Simulation summary

[r²SCAN] B2Mo2Pt (Immm): unit cell volume = 114.6 Å³, number of formula units Z = 2